Computed values

## CdI2-type tin diselenide
HSE06 results
calculated smallest direct gap: 1.85 eV
expt.: smallest direct gap 1.97 eV (CdI2 type, single crystal, 77 K, allowed direct transitions, optical absorption edge)

## RuAsTe in No. 14
HSE06 results
calculated smallest direct gap: 1.14 eV

## barium nickel cobalt oxide Ba₂NiCoO₅ in No. 5
r2SCAN results
calculated smallest direct gap: 1.02 eV

## KNaNb2N4 in I-4
HSE06 results
calculated smallest direct gap: 3.50 eV
density: 3.69 g/cc
energy above the convex hull of competing phases: 32 meV per atom